Simulation summary

With DFT-r2SCAN, we obtain for the Zr-Co compound Zr3Co (space group Cmcm) a cell volume (Z = 4) of 316.6 Å³.

With r2SCAN+rVV10, we obtain for the Hf-In-Bi compound HfInBi2 (space group R-3m) a unit cell volume (hexagonal axes, Z = 3) of 338.6 Å³ and a volume per atom of 28.22 Å³.

Calculations on scandium indium sulfide (Sc2InS) (space group P63/mmc) with DFT-r2SCAN yield a unit cell volume of 167.5 Å³ and a number of atoms in the cell of 8.

Calculations on the Nb-Ir-Al compound NbIr2Al (space group Fm-3m) with PET-OMat-S (machine-learned potential) yield a cell volume of 249.4 Å³ and a number of atoms in the cell of 16.

With DFT-PBEsol, we obtain for indium tin carbide (In2SnC) (space group P63/mmc) a volume of the unit cell of 155.9 Å³, a number of formula units Z of 2 and a volume per atom of 19.48 Å³.

Calculations on CdZn3SeS3 (space group R3m) with HSEsol yield a unit-cell volume (hexagonal axes) of 510.7 Å³ and a number of formula units Z of 3.

With DFT-HSE06, we obtain for barium calcium telluride (BaCa4Te5) (space group C2/m) a conventional cell volume of 693.1 Å³, a number of formula units Z of 2 and a volume per atom of 34.66 Å³.

Calculations on SnSe (space group Fmm2) with rev-vdW-DF2 yield a conventional cell volume (16 atoms) of 462.6 Å³ and a volume per atom of 28.91 Å³.

Calculations on Sc6Bi3SbTe2 (space group C2) with PET-OMat-S (machine-learned potential) yield a volume of the unit cell (Z = 2) of 637.3 Å³.

Calculations on ZrTiO4 (space group Cmmm) with PET-OMAD-S (machine-learned potential) yield a cell volume V of 138.0 Å³ and a number of atoms in the cell of 12.

With DFT (LDA), we obtain for SnSi2O6 (space group C222) a cell volume V (18 atoms) of 286.7 Å³.

Calculations on Cu3Si (space group P63/mmc) with r2SCAN+SOC yield a unit-cell volume (Z = 2) of 93.21 Å³.

Calculations on lithium silver indium sulfide (LiAgIn2S4) (space group I-4) with PET-OMat-S (machine-learned potential) yield a unit cell volume (Z = 2) of 388.4 Å³.

Calculations on titanium manganese palladium antimonide (TiMnPd2Sb2) (space group I-42d) with DFT-PBE yield a unit cell volume (Z = 4) of 484.8 Å³.

With DFT-HSE06, we obtain for Ba2GeH4 (space group Fmm2) a unit cell volume (28 atoms) of 538.7 Å³.

With rev-vdW-DF2, we obtain for InBN2 (space group P-6m2) a unit cell volume (4 atoms) of 58.00 Å³ and a volume per atom of 14.50 Å³.